compound & symmetry & system & method & remark & result \\
\hline
K$_{2}$CdCl$_{2}$Br$_{2}$ & I4/mmm, tetragonal & keeping the Rb$_{2}$CdCl$_{2}$Br$_{2}$ lattice & SOGGA & - & minimum optical phonon frequency ω$_{min}$ at the Γ point (imaginary modes negative) 28.03 cm⁻¹; average high-frequency dielectric constant 3.018; polarization-averaged long-wavelength refractive index 1.737; birefringence (n$_{e}$ − n$_{o}$) 0.000 \\
InB$_{3}$N$_{4}$ & P$\bar{4}$3m, cubic & - & DFT (PBEsol) & - & minimum optical phonon frequency ω$_{min}$ at the Γ point (imaginary modes negative) 271.3 cm⁻¹; average high-frequency dielectric constant 5.660; polarization-averaged long-wavelength refractive index 2.379; birefringence (n$_{e}$ − n$_{o}$) 0.000 \\
MoN & P63/mmc & +2.4% biaxial strain in the (10-10) plane, other dimensions held & hybrid DFT (HSE06) & - & minimum optical phonon frequency ω$_{min}$ at the Γ point (imaginary modes negative) 103.9 cm⁻¹ \\
delta-Al$_{3}$Ni$_{2}$ & - & shear strain of +1.5% between the [0001] and [11$\bar{2}$0] directions & DFT (r2SCAN) & - & minimum optical phonon frequency ω$_{min}$ at the Γ point (imaginary modes negative) 207.4 cm⁻¹ \\
CrB-type scandium monosilicide & - & - & HSEsol & - & minimum optical phonon frequency ω$_{min}$ at the Γ point (imaginary modes negative) 196.5 cm⁻¹ \\
Pb$_{2}$CdSnSe$_{4}$ & P2/m, monoclinic & - & DFT (PBEsol) & - & minimum optical phonon frequency ω$_{min}$ at the Γ point (imaginary modes negative) 33.54 cm⁻¹ \\
TaPd$_{2}$ & Immm, orthorhombic & (100) biaxial strain, ε = -0.75% & hybrid DFT (HSE06) & - & minimum optical phonon frequency ω$_{min}$ at the Γ point (imaginary modes negative) 123.2 cm⁻¹ \\
ordered Zr$_{1.5}$Ti$_{1.5}$Te$_{2}$ & Amm2, orthorhombic & -1% [100] uniaxial strain & rVV10 & - & minimum optical phonon frequency ω$_{min}$ at the Γ point (imaginary modes negative) 60.11 cm⁻¹ \\
YHf$_{2}$N$_{3}$ & P$\bar{3}$m1, trigonal & -2% [0001] uniaxial strain & DFT (PBEsol) & - & minimum optical phonon frequency ω$_{min}$ at the Γ point (imaginary modes negative) 107.4 cm⁻¹ \\
MgNb$_{2}$O$_{6}$ (magnesium niobate) & C2/m, monoclinic & - & DFT (PBEsol) & - & minimum optical phonon frequency ω$_{min}$ at the Γ point (imaginary modes negative) -75.22 cm⁻¹; average high-frequency dielectric constant 4.468; polarization-averaged long-wavelength refractive index 2.114 \\
TaCo$_{2}$B$_{2}$ & I4/mmm, tetragonal & (110) biaxial strain, ε = -1.5% & DFT (r2SCAN) & - & minimum optical phonon frequency ω$_{min}$ at the Γ point (imaginary modes negative) 160.9 cm⁻¹ \\
KCd$_{2}$BO$_{3}$BrCl & R3, rhombohedral & keeping the RbCd$_{2}$BO$_{3}$BrCl lattice & Hartree-Fock & - & minimum optical phonon frequency ω$_{min}$ at the Γ point (imaginary modes negative) 31.40 cm⁻¹ \\
ScPd$_{6}$Sb & P4/mmm, tetragonal & - & PET-OMAD-S (machine-learned potential) & - & minimum optical phonon frequency ω$_{min}$ at the Γ point (imaginary modes negative) 59.98 cm⁻¹ \\
Al$_{3}$BN$_{2}$P$_{2}$ & Cm, monoclinic & keeping the Al$_{3}$BN$_{2}$As$_{2}$ lattice & DFT (PBEsol) & - & minimum optical phonon frequency ω$_{min}$ at the Γ point (imaginary modes negative) 153.3 cm⁻¹ \\
Y$_{6}$BiO$_{12}$ & R$\bar{3}$, rhombohedral & under biaxial strain of -4.5% in the (11$\bar{2}$0) plane, other dimensions fixed & DFT (r2SCAN) & - & minimum optical phonon frequency ω$_{min}$ at the Γ point (imaginary modes negative) 134.1 cm⁻¹ \\
HfSnS$_{2}$Se$_{2}$ & Pm, monoclinic & - & rVV10 & - & minimum optical phonon frequency ω$_{min}$ at the Γ point (imaginary modes negative) 47.50 cm⁻¹ \\
antiperovskite Sr$_{3}$PbO & - & (110) biaxial strain, ε = +1% & AM05 & - & minimum optical phonon frequency ω$_{min}$ at the Γ point (imaginary modes negative) 64.50 cm⁻¹ \\
ZrVI$_{6}$ & P$\bar{3}$1m, trigonal & - & DFT-LDA & not the ground state & minimum optical phonon frequency ω$_{min}$ at the Γ point (imaginary modes negative) 38.44 cm⁻¹ \\
VCrB2 & Amm2 & - & DFT (PBEsol) & - & minimum optical phonon frequency ω$_{min}$ at the Γ point (imaginary modes negative) 274.5 cm⁻¹ \\
Bi$_{2}$S$_{2}$Se & R$\bar{3}$m, rhombohedral & +1.6% [1$\bar{1}$00] uniaxial strain & rev-vdW-DF2 & - & minimum optical phonon frequency ω$_{min}$ at the Γ point (imaginary modes negative) 44.79 cm⁻¹ \\
CaGeN & P4/nmm, tetragonal & +1% [001] uniaxial strain & MACE-MPA-0 (machine-learned potential) & - & minimum optical phonon frequency ω$_{min}$ at the Γ point (imaginary modes negative) 110.2 cm⁻¹ \\
MgBeSn$_{2}$P$_{2}$As$_{2}$ & P1, triclinic & - & DFT (PBEsol) & - & minimum optical phonon frequency ω$_{min}$ at the Γ point (imaginary modes negative) 73.26 cm⁻¹ \\
Hf$_{2}$CrN$_{3}$ & Immm, orthorhombic & (001) biaxial strain, ε = +1.5% & DFT (PBEsol) & - & minimum optical phonon frequency ω$_{min}$ at the Γ point (imaginary modes negative) 134.0 cm⁻¹ \\
ScPd4InGa2 & P4/mmm & - & MACE-MPA-0 (machine-learned potential) & - & minimum optical phonon frequency ω$_{min}$ at the Γ point (imaginary modes negative) 47.48 cm⁻¹ \\